Simulation summary

Cu2CdSnSe3S (Cm) was studied in r2SCAN+SOC (remark: The undoped crystal's own electrons and holes change the coefficient by 10 μV/K or more up to 10¹⁹ per cm³ at 300 K, up to 10²⁰ at 600 K and up to 10²⁰ at 900 K, and the second set's often at heavier doping and lower temperature too. Those values, of which some even have their sign reversed, hang on the gap, and on giving electrons and holes the same relaxation time. r2SCAN usually makes a gap too narrow. HSE06 gives these bands a gap of 0.71 eV), where its undoped electrical conductivity normalised by relaxation time τ (third principal axis, 300 K) equals 0.28 ×10¹⁸ per Ω m s, its undoped electrical conductivity normalised by relaxation time τ (third principal axis, 600 K) equals 1.2 ×10¹⁸ per Ω m s and its undoped electrical conductivity normalised by relaxation time τ (third principal axis, 900 K) equals 2.5 ×10¹⁸ per Ω m s.

Within r2SCAN+SOC, AgRh(SO4)2 (C2/m, #12) is found to have an intrinsic σ/τ along the most conductive axis at 900 K of 0.0024 ×10¹⁸ per Ω m s, an undoped σ/τ along the second-best conducting axis at 900 K of 0.00057 ×10¹⁸ per Ω m s and an undoped electrical conductivity normalised by relaxation time τ (third principal axis, 900 K) of 0.00016 ×10¹⁸ per Ω m s.

CaRhIn4 (Pmma) was studied in HSE06+SOC, where its undoped electrical conductivity over relaxation time along the c axis at 300 K equals 250 ×10¹⁸ per Ω m s, its undoped electrical conductivity over relaxation time along the c axis at 600 K equals 240 ×10¹⁸ per Ω m s and its undoped electrical conductivity over relaxation time along the c axis at 900 K equals 240 ×10¹⁸ per Ω m s.

NaCdAs (Pnma, #62) was studied in HSE06+SOC, where its intrinsic a-axis conductivity normalised by the relaxation time τ at 300 K equals 0.044 ×10¹⁸ per Ω m s, its intrinsic a-axis conductivity normalised by the relaxation time τ at 600 K equals 0.41 ×10¹⁸ per Ω m s, its intrinsic a-axis conductivity normalised by the relaxation time τ at 900 K equals 1.1 ×10¹⁸ per Ω m s, its σbb/τ at zero doping and T = 300 K equals 0.056 ×10¹⁸ per Ω m s, its σbb/τ at zero doping and T = 600 K equals 0.54 ×10¹⁸ per Ω m s and its σbb/τ at zero doping and T = 900 K equals 1.4 ×10¹⁸ per Ω m s.

Within r2SCAN+SOC, marcasite-type RuTe2 (Pnnm, #58) (remark: The undoped crystal's own electrons and holes change the coefficient by 10 μV/K or more up to 10¹⁸ per cm³ at 600 K and up to 10¹⁹ at 900 K, and the second set's often at heavier doping and lower temperature too. Those values hang on the gap, and on giving electrons and holes the same relaxation time. r2SCAN usually makes a gap too narrow. HSE06 gives these bands a gap of 0.97 eV) is found to have an intrinsic σ/τ at 300 K of 0.00025 ×10¹⁸ per Ω m s, an intrinsic σ/τ at 600 K of 0.066 ×10¹⁸ per Ω m s and an intrinsic σ/τ at 900 K of 0.58 ×10¹⁸ per Ω m s.

Hg3SeS2 (Cmc21, #36) was studied in r2SCAN+SOC (remark: The undoped crystal's own electrons and holes change the coefficient by 10 μV/K or more up to 10¹⁹ per cm³ at 300 K, up to 10²⁰ at 600 K and up to 10²⁰ at 900 K, and the second set's often at heavier doping and lower temperature too. Those values, of which some even have their sign reversed, hang on the gap, and on giving electrons and holes the same relaxation time. r2SCAN can close a real gap. HSE06 gives these bands a gap of 0.23 eV), where its intrinsic σ/τ at 300 K equals 0.84 ×10¹⁸ per Ω m s, its intrinsic σ/τ at 600 K equals 2.0 ×10¹⁸ per Ω m s and its intrinsic σ/τ at 900 K equals 3.5 ×10¹⁸ per Ω m s.

BaCa2Ti2H14 (I4/mmm, #139) was studied in r2SCAN+SOC, where its intrinsic a-axis conductivity normalised by the relaxation time τ at 900 K equals 0.00019 ×10¹⁸ per Ω m s and its undoped electrical conductivity over relaxation time along the c axis at 900 K equals 7.7e-05 ×10¹⁸ per Ω m s.

Within HSE06+SOC, HgGeSe (P3m1, #156) is found to have an intrinsic σ/τ at 300 K of 0.077 ×10¹⁸ per Ω m s, an intrinsic σ/τ at 600 K of 1.3 ×10¹⁸ per Ω m s and an intrinsic σ/τ at 900 K of 4.2 ×10¹⁸ per Ω m s.

Sb2Te2Se (R3m) was studied in HSE06+SOC, where its intrinsic a-axis conductivity normalised by the relaxation time τ at 600 K equals 0.25 ×10¹⁸ per Ω m s, its intrinsic a-axis conductivity normalised by the relaxation time τ at 900 K equals 1.4 ×10¹⁸ per Ω m s, its undoped electrical conductivity over relaxation time along the c axis at 600 K equals 0.073 ×10¹⁸ per Ω m s and its undoped electrical conductivity over relaxation time along the c axis at 900 K equals 0.49 ×10¹⁸ per Ω m s.

Within r2SCAN+SOC, half-Heusler LuNiSb (F-43m) (remark: The undoped crystal's own electrons and holes change the coefficient by 10 μV/K or more up to 10¹⁸ per cm³ at 300 K, up to 10¹⁹ at 600 K and up to 10²⁰ at 900 K, and the second set's often at heavier doping and lower temperature too. Those values hang on the gap, and on giving electrons and holes the same relaxation time. HSE06 gives these bands a gap of 0.31 eV) is found to have an intrinsic σ/τ at 300 K of 0.018 ×10¹⁸ per Ω m s, an intrinsic σ/τ at 600 K of 0.83 ×10¹⁸ per Ω m s and an intrinsic σ/τ at 900 K of 3.7 ×10¹⁸ per Ω m s.

2H-AgCoO2 was studied in r2SCAN+U+SOC, where its intrinsic a-axis conductivity normalised by the relaxation time τ at 900 K equals 0.0010 ×10¹⁸ per Ω m s and its undoped electrical conductivity over relaxation time along the c axis at 900 K equals 0.0011 ×10¹⁸ per Ω m s.

Within r2SCAN+SOC, YSc2N3 (P-3m1, #164) (remark: The undoped crystal's own electrons and holes change the coefficient by 10 μV/K or more up to 10¹⁹ per cm³ at 600 K and up to 10²⁰ at 900 K, and the second set's often at heavier doping and lower temperature too. Those values, of which some even have their sign reversed, hang on the gap, and on giving electrons and holes the same relaxation time. r2SCAN usually makes a gap too narrow. HSE06 gives these bands a gap of 0.90 eV) is found to have an intrinsic a-axis conductivity normalised by the relaxation time τ at 300 K of 0.0025 ×10¹⁸ per Ω m s, an intrinsic a-axis conductivity normalised by the relaxation time τ at 600 K of 0.25 ×10¹⁸ per Ω m s, an intrinsic a-axis conductivity normalised by the relaxation time τ at 900 K of 1.5 ×10¹⁸ per Ω m s, an undoped electrical conductivity over relaxation time along the c axis at 300 K of 0.0027 ×10¹⁸ per Ω m s, an undoped electrical conductivity over relaxation time along the c axis at 600 K of 0.25 ×10¹⁸ per Ω m s and an undoped electrical conductivity over relaxation time along the c axis at 900 K of 1.5 ×10¹⁸ per Ω m s.